Formula	Functional	Remark	Theoretical upper sheet's gap [eV]
MoSTe/GeBi₂Te₄ van der Waals heterostructure	HSE06 with r2SCAN's spin-orbit shift	unreliable, as it has next to no gap	1.49